Simulation summary

1. (111) cubic double perovskite Ba2YBiO6 surface, terminated by half a plane of Bi over BaO3: r²SCAN work function 4.67 eV
2. hexagonal-diamond Ge (P63/mmc), (10-12) surface: r²SCAN work function 4.79 eV; vs experiment: Ge (diamond, Fd-3m): work function = 5 eV
3. (001) tetragonal Mg2B25 surface (P-4n2), terminated by Mg over 2 B: r²SCAN work function 4.32 eV
4. (100) cubic ZrCoIrIn surface (F-43m), terminated by CoIr over ZrIn: r²SCAN work function 4.39 eV
5. (010) orthorhombic Ta3Mo surface (Immm), 4.6 Å thick layer: HSE06 work function 4.70 eV
6. Ru3Ir2NiAl2, slab cut parallel to the (110) plane, film thickness ~8 Å, plane indexed on the ordered lattice, Ga replacing the outermost Al atoms: vdW-DF-cx work function 5.17 eV
7. (100) A15 Ti3Ir surface, terminated by Ti2Ir over Ti: r²SCAN work function 4.26 eV
8. Ni3Sn4 (C2/m), (100) surface, ending in Sn over Ni: r²SCAN work function 4.35 eV
9. (100) monoclinic Co2Pt5Ni3 surface (C2/m), 4.1 Å thick layer: PBEsol+SOC work function 4.98 eV
10. (103) tetragonal WB surface, terminated by W over W and B: r²SCAN work function 4.67 eV
11. (0001) trigonal Pt2ZnAl2 surface (P-3m1), terminated by Al over Pt: r²SCAN work function 4.58 eV
12. PdReN2 (P63/mmc), (10-10) surface: r²SCAN work function 5.26 eV
13. (001) orthorhombic TiPd2Cu surface (Pmmn): r²SCAN work function 4.66 eV
14. (001) monoclinic Li3CaGa2 surface (C2/m): r²SCAN work function 3.03 eV
15. (10-11) NiAs-type PtSn surface, terminated by half a plane of Pt over Sn: r²SCAN work function 4.69 eV
16. (310) monoclinic TiTaMo surface (C2/m): r²SCAN work function 4.67 eV
17. (0001) hexagonal Zr3Ta2Ga3C surface (P63/mcm): PBEsol work function 3.75 eV
18. (110) A15 Ta3Sb surface: r²SCAN work function 4.26 eV
19. (001) orthorhombic NbNiAs surface (Pnma), 7.2 Å thick layer: PBEsol work function 3.95 eV
20. ThN, (001) film, about 13 Å thick: PBEsol work function 1.78 eV
21. Ag2Cu7 (R-3), (11-20) surface, 4.6 Å film: LDA (remark: doubtful: the k-mesh, or the interpolation on it, may be too coarse) work function 4.90 eV
22. Sc4Ir7Si6 (Im-3m), (110) surface, ending in 2 Ir over 2 Si: r²SCAN work function 4.88 eV
23. (311) cubic MoBe2 surface (Fd-3m): PBEsol work function 4.47 eV
24. (110) tetragonal Ta3Mo2Fe surface (P4/mmm), 6.7 Å thick layer: HSE06 (remark: doubtful) work function 4.78 eV
25. (101) orthorhombic Y2Ni2Ga surface (Immm), terminated by Y over 2 Ni: r²SCAN work function 2.57 eV
26. LaYRuCu, slab cut parallel to the (110) plane, roughly 7 angstroms thick: WC work function 3.23 eV
27. (100) tetragonal ZrP2 surface (I4/mcm): r²SCAN work function 5.43 eV
28. NbWTe4, sheet: PBEsol work function 5.00 eV
29. (111) cubic ScTiFe4 surface (F-43m), terminated by 3 Fe over Ti: r²SCAN work function 4.36 eV
30. (30-1) monoclinic ReRuOs surface (P21/m): r²SCAN work function 4.80 eV
31. (111) cubic Hf6In2S surface (Fm-3m), 5.3 Å thick layer: PBEsol work function 4.22 eV
32. (10-11) hexagonal Zr5Sn3Si surface (P63/mcm), terminated by half a plane of Zr2Si over Sn: r²SCAN work function 3.81 eV